Calculated properties

Mg3RhSc4 (space group P4/mmm) by r²SCAN => unit cell volume (Z = 1) 173.5 Å³
L12 Co3Pt by GGA-PBEsol => unit cell volume (Z = 1) 46.84 Å³
B1 PbTe by WC => cell volume (8 atoms) 270.7 Å³
C9H24Al2N2 (space group P2/c) by r2SCAN+rVV10 => volume of the conventional unit cell (Z = 2) 626.0 Å³, volume per atom 8.460 Å³
rocksalt AlN by r²SCAN => cell volume V (Z = 4) 65.84 Å³
Cu9LiNi2 (space group P-3m1) by r²SCAN => unit cell volume (12 atoms) 134.9 Å³, volume per atom 11.24 Å³
GePSr (space group P4/nmm) by GGA-PBEsol => volume of the conventional unit cell (Z = 2) 151.5 Å³, volume per atom 25.25 Å³
Ag3PS4 (space group P-43m) by GGA-PBEsol => unit cell volume 166.9 Å³, number of formula units Z 1
Na8O11Sn4 (space group P1) by r²SCAN => volume of the unit cell 290.0 Å³, number of formula units Z 1, volume per atom 12.61 Å³
CrO7P2Zn (space group P1) by GGA-PBEsol => unit-cell volume 125.0 Å³, number of atoms in the cell 11, volume per atom 11.36 Å³
Be2CoIr (space group Fm-3m) by r²SCAN => volume of the unit cell (Z = 4) 160.3 Å³
AuCuIn4 (space group I422) by SOGGA11 => volume of the unit cell (Z = 2) 262.0 Å³
PtS (space group P6_3/mmc) by GGA-PBE => conventional cell volume 67.40 Å³, number of formula units Z 2
PtGeO2 (space group R-3m) by GGA-PBEsol => volume of the conventional unit cell (hexagonal axes, 12 atoms) 146.3 Å³
MnP-type NiSi by GGA-PBEsol => volume of the conventional unit cell (8 atoms) 94.40 Å³
Hf2N2O (space group I4/mmm) by GGA-PBEsol => unit cell volume 170.1 Å³, number of atoms in the cell 10
BiPtSe (space group P2_13) by r²SCAN => volume of the unit cell 275.2 Å³, number of atoms in the cell 12
chalcopyrite GeN2Zn by GGA-PBEsol => unit cell volume (16 atoms) 180.9 Å³
Ca7MgSSeTe6 (space group Pm) by GGA-PBEsol => cell volume 566.0 Å³, number of formula units Z 1, volume per atom 35.38 Å³
O5SeSn (space group Pnma) by GGA-PBE => cell volume (28 atoms) 474.8 Å³
Br4CaK2 (space group I4/mmm) by GGA-PBEsol => conventional cell volume (Z = 2) 512.8 Å³, volume per atom 36.63 Å³
B2 HfRu (space group Pm-3m) by r²SCAN => volume of the conventional unit cell (2 atoms) 33.72 Å³
Mo2SSe3 (space group P-6m2) by PBE+D3(BJ) => volume of the conventional unit cell 229.0 Å³, number of formula units Z 2
Al2HoNi (space group Cmcm) by r²SCAN => cell volume V (Z = 4) 278.2 Å³